DFT results

Nb5Sn2Ge (I4/mcm, No. 140) by r²SCAN → free-carrier plasma frequency 3.03 eV, root mean square (RMS) electron velocity on the Fermi surface 3.34 ×10⁵ m/s, bulk resistivity × electron mean free path 19.9 ×10⁻¹⁶ Ω m², minimum plasma frequency 2.82 eV, largest principal plasma frequency 3.41 eV, resistivity scaling figure of merit ρλ for the best axis 18.0 ×10⁻¹⁶ Ω m²
F-43m CdS(110) on F-43m CdSe(110), fit 2 by r2SCAN+rVV10 with dielectric-dependent hybrid r2SCAN band edges (remark: this method missed its lab check) → valence-band offset (CdS minus CdSe) -0.60 eV, conduction-band offset (CdS minus CdSe) 0.25 eV